DFT results

With DFT-r2SCAN, we obtain for BiPd2Po (space group P-6m2, no. 187) a crystal density of 11.33 g/cm^3, an energy relative to the most stable decomposition products of -13 meV atom⁻¹, a cohesive energy Ec of 3.45 eV/atom and an electronic DOS g(EF) of 0.46 per eV per atom.
With r2SCAN+rVV10, we obtain for TaRaKS4 (space group P21/m, no. 11) a hull distance of 19 meV atom⁻¹, a cohesive energy Ec of 4.98 eV/atom, a crystal density of 4.48 g/cm^3 and a formation enthalpy with spin-orbit coupling of -1.662 eV/atom.
With DFT-HSE06, we obtain for IrKO2 (space group R-3m, no. 166) a computed energy band gap of 3.37 eV.
Calculations on Al4Ag5 (space group P-1, no. 2) with DFT-r2SCAN yield a bulk elastic modulus of 106 GPa.
With HSE06 + spin-orbit coupling, we obtain for holes in the valence band of ZrCdRbF7 (space group Cmcm, no. 63) (remark: The holes are so heavy that they may hop rather than move in bands, which the calculation assumes) a Seebeck coefficient (1e+18 cm⁻³ doping, 900 K) of 825 μV/K, a Seebeck coefficient (1e+19 cm⁻³ doping, 900 K) of 627 μV/K, a Seebeck coefficient (1e+20 cm⁻³ doping, 900 K) of 428 μV/K and a Seebeck coefficient (1e+21 cm⁻³ doping, 900 K) of 225 μV/K.
With r2SCAN+rVV10, we obtain for InHg2Se (space group C2/m, no. 12) an EFG tensor eigenvalue Vzz for In of -15.2 ×10²¹ V/m², an In-site field-gradient asymmetry parameter of 0.51, an In quadrupolar coupling magnitude of 284 MHz, a highest zero-field quadrupole resonance frequency of the In nuclei of 46.3 MHz, an EFG tensor eigenvalue Vzz for Se of -3.67 ×10²¹ V/m² and a Se-site field-gradient asymmetry parameter of 0.25.
With rSCAN, we obtain for SnScAg2 (space group P4/mmm, no. 123) a V/N of 19.9 Å³ per atom.
Calculations on Ru3Cr (space group P63/mmc, no. 194) with DFT-HSE06 yield a computed energy band gap of 0.00 eV.
With rVV10, we obtain for SrPbCd2O2S2 (space group P3m1) (on the lattice of SrPbZn2O2S2) (remark: without LO-TO splitting) a maximum zone-center phonon frequency (no LO-TO splitting) of 549 cm^-1.
Calculations on copper(II) stannate (space group Pnma, no. 62) with DFT-r2SCAN yield a lowest zone-center optical phonon frequency (negative if imaginary) of -152.3 cm^-1.
With r2SCAN with HSE06 band edges, we obtain for the AlP(110)–PdCu interface (remark: this method failed its lab check) a ΦBn of 0.87 eV and a ΦBp of 1.39 eV.
Calculations on In3AuPdSc3 (space group P-6, no. 174) with DFT-r2SCAN yield a plasma frequency of 4.03 eV, a vF,rms of 4.74 ×10⁵ m/s, a ρλ of 15.3 ×10⁻¹⁶ Ω m², a min. plasma freq. of 3.02 eV, a Drude plasma energy (maximum over directions) of 5.51 eV and a figure of merit ρλ along the optimal transport axis of 8.78 ×10⁻¹⁶ Ω m².
With DFT-r2SCAN, we obtain for CoFeMg (space group Imma, no. 74) a V/N of 13.9 Å³ per atom.
Calculations on PdNiO3 (space group C2/m, no. 12) with r2SCAN+U yield a site magnetic moment (max.) of 1.68 μ_B, a spontaneous magnetization of 0.00 T and an energy of the lowest non-ferromagnetic order relative to the ferromagnetic state of -19 meV per magnetic atom.
With r2SCAN+U, we obtain for a (100) slab of V2SiO4 (space group Pnma, no. 62) (V-terminated, with 2 O beneath, from the bulk band edges) a CBM depth below vacuum of 0.98 eV.
Calculations on vanadium dioxide (space group Pbcn, no. 60) (u: 3.1, j: 0.47, bands: r2scan, kelvin: 600) with r2SCAN+DMFT on the frontier bands at 600 K with U = 3.1 eV and J = 0.47 eV, paramagnetic yield a paramagnetic gap from DMFT on the frontier bands of 0.0 eV and a persistent local magnetic moment along one axis in the paramagnetic state (frontier-band DMFT) of 0.7 μ_B. When VO2 (phase not stated) is measured, the optical gap is 0.6 eV (threshold of d-d transitions, semiconducting phase, optical absorption).